Calculated properties

According to HSE06, FeWTa2 in #123 (ferromagnetic (110) sheets with alternating magnetization) has a density of states within about 0.4 eV of the Fermi level of 0.667 states/eV per atom, a spin polarisation near the Fermi level of 0.15 % and a largest spin moment on one atom of 2.216 μB.